Au4SnSb (C2/m) | PBEsol | unit cell volume 246.9 Å³ | number of atoms in the cell 12
ZrFe4Au (F-43m) | EAM (force field) | unit cell volume 322.6 Å³ | number of formula units Z 4
Pb2RhF7 (P21/c) | r2SCAN | unit cell volume (40 atoms) 584.0 Å³
MnFeRh4Al2 (P4/mmm) | r2SCAN | unit cell volume (Z = 1) 107.4 Å³
Zn2O(CN2) (P-4m2) | r2SCAN+rVV10 | volume of the unit cell (Z = 13) 962.5 Å³
NbHfCN (R3m) | CHGNet 0.3.0 (machine-learned potential) | conventional cell volume (hexagonal axes) 139.9 Å³ | number of formula units Z 3
LiBrO3 (P21) | r2SCAN+rVV10 | unit cell volume 147.7 Å³ | number of atoms in the cell 10
NbZnIn2 (P4/mmm) | r2SCAN | unit cell volume (4 atoms) 75.09 Å³
Zr2TeSe (Pmc21) | MACE-MPA-0 (machine-learned potential) | unit cell volume 182.5 Å³ | number of formula units Z 2 | volume per atom 22.81 Å³
NaCaCuF6 (P-31c) | r2SCAN | unit cell volume (18 atoms) 241.0 Å³ | volume per atom 13.39 Å³
BaCa2CuSnSiO8 (P3) | r2SCAN | unit cell volume 189.3 Å³ | number of atoms in the cell 14
Ba2Ag4CuGe3 (P-4m2) | r2SCAN | cell volume V (Z = 1) 226.8 Å³
AgCuZnSnTe4 (I-4) | r2SCAN+rVV10 | unit cell volume 479.2 Å³ | number of atoms in the cell 16
Pb5ZnSe2Te4 (P3m1) | r2SCAN | conventional cell volume 482.2 Å³ | number of formula units Z 1
LaRhIn2 (Cmcm) | rev-vdW-DF2 | cell volume V 375.9 Å³ | number of formula units Z 4
Zn4Cd6SeSTe8 (P1) | r2SCAN | unit cell volume (20 atoms) 614.7 Å³